First-principles data

Au₃BaPdPt [P6̄m2] by DFT-r2SCAN → closest Pd–Au contact distance 2.78 Å, closest Pt–Au contact distance 2.78 Å, closest Ba–Pd contact distance 3.28 Å
Cr₉O₂S₂₂Sr₆ [R3̄] by DFT-r2SCAN → closest Cr–O contact distance 1.70 Å, shortest S–S distance 2.09 Å, closest Cr–S contact distance 2.13 Å, closest Sr–O contact distance 2.66 Å
RuSb₂Sc₆ [P6̄2m] by DFT-r2SCAN → closest Sc–Ru contact distance 2.68 Å, closest Sc–Sb contact distance 2.99 Å
BaCu₃Si₂ [C2/m] by DFT-r2SCAN → closest Cu–Si contact distance 2.35 Å, closest Ba–Si contact distance 3.27 Å
Ca₂NbO₆Ru [P2₁/m] by DFT-r2SCAN → closest Nb–O contact distance 1.97 Å, closest Ru–O contact distance 2.01 Å, closest Ca–O contact distance 2.33 Å
H₆IrLiPb [F4̄3m] by DFT-r2SCAN → closest Ir–H contact distance 1.67 Å, closest Li–H contact distance 2.59 Å, closest Pb–H contact distance 2.59 Å
AcISi [P3̄m1] by r2SCAN+rVV10 → shortest Si–Si distance 2.51 Å, closest Ac–Si contact distance 3.25 Å, closest Ac–I contact distance 3.37 Å
Co₉MoV₂ [P4/mmm] by DFT-r2SCAN → shortest Co–Co distance 2.48 Å, closest V–Co contact distance 2.48 Å, closest Mo–Co contact distance 2.50 Å
Mg₂Sn₅ [P4/mbm] by DFT-r2SCAN → closest Mg–Sn contact distance 3.08 Å
AlV₃ [P4/mmm] by DFT-r2SCAN → closest V–Al contact distance 2.64 Å, shortest V–V distance 2.64 Å
Br₆CdNa₂Sn [R3] by r2SCAN+rVV10 → closest Cd–Br contact distance 2.74 Å, closest Na–Br contact distance 2.88 Å, closest Sn–Br contact distance 2.91 Å
Al₁₂Mg₁₆Sc [I4̄3m] by DFT-r2SCAN → shortest Al–Al distance 2.65 Å, closest Mg–Al contact distance 2.86 Å, shortest Mg–Mg distance 3.02 Å, closest Sc–Al contact distance 3.17 Å
half-Heusler ErAuSn [F-43m] by DFT-r2SCAN → closest Au–Sn contact distance 2.87 Å, closest Er–Au contact distance 2.87 Å
Sc₄Se₅Y [Immm] by DFT-r2SCAN → closest Sc–Se contact distance 2.72 Å, closest Y–Se contact distance 2.77 Å
Sr2Cu3P4 [Ibam] by DFT-r2SCAN → shortest P–P distance 2.23 Å, closest Cu–P contact distance 2.32 Å, closest Sr–P contact distance 3.10 Å
NiRh₂Se₂ [Ibam] by DFT-r2SCAN → closest Ni–Se contact distance 2.38 Å, closest Rh–Se contact distance 2.39 Å
O₉Os₂Ra₃ [R3̄m] by DFT-r2SCAN → closest Os–O contact distance 1.84 Å, closest Ra–O contact distance 2.82 Å
Ti3InGa2 [P4/mmm] by DFT-r2SCAN → closest Ti–Ga contact distance 2.76 Å, shortest In–In distance 2.88 Å
Cr₆MoV₅ [Cmmm] by DFT-r2SCAN → closest V–Cr contact distance 2.53 Å, closest Mo–Cr contact distance 2.57 Å
Bi₂MgSe₄ [R3̄m] by r2SCAN+rVV10 → closest Mg–Se contact distance 2.77 Å, closest Bi–Se contact distance 2.83 Å
PaCuGe [P-6m2] by DFT-r2SCAN → closest Cu–Ge contact distance 2.36 Å, closest Pa–Cu contact distance 3.07 Å
C₂ScV [P6₃/mmc] by DFT-r2SCAN → shortest C–C distance 1.59 Å, closest V–C contact distance 2.05 Å, closest Sc–C contact distance 2.40 Å
IrO₄Pt [Cmmm] by DFT-r2SCAN → closest Ir–O contact distance 1.95 Å, closest Pt–O contact distance 1.99 Å
Be₂H₈LiNa₃ [P3̄m1] by DFT-r2SCAN → closest Be–H contact distance 1.40 Å, closest Li–H contact distance 1.93 Å, closest Na–H contact distance 2.16 Å
Co₃O₆Sr [C2/m] by r2SCAN+U → closest Co–O contact distance 1.88 Å, closest Sr–O contact distance 2.49 Å
Br₆NaW [C2/c] by r2SCAN+U+rVV10 → closest W–Br contact distance 2.46 Å, closest Na–Br contact distance 3.11 Å
CsSe₄TlY₂ [P6̄m2] by r2SCAN+rVV10 → closest Y–Se contact distance 2.88 Å, closest Tl–Se contact distance 3.30 Å, closest Cs–Se contact distance 3.55 Å
Ba₈Ni₂Rh [C2/m] by r2SCAN+rVV10 → shortest Ni–Ni distance 2.28 Å, closest Ba–Rh contact distance 2.98 Å, closest Ba–Ni contact distance 3.00 Å
CuMgSr [P6̄2m] by DFT-r2SCAN → closest Mg–Cu contact distance 2.83 Å, closest Sr–Cu contact distance 3.21 Å
Ir₂LaNbTi [I4̄m2] by DFT-r2SCAN → closest Nb–Ir contact distance 2.57 Å, closest Ti–Ir contact distance 2.57 Å, closest La–Ir contact distance 3.39 Å
O₄Rb [Cmce] by DFT-r2SCAN → shortest O–O distance 1.27 Å, closest Rb–O contact distance 2.98 Å
Ba₃NiO₅ [I4/mcm] by r2SCAN+U → closest Ni–O contact distance 1.82 Å, closest Ba–O contact distance 2.62 Å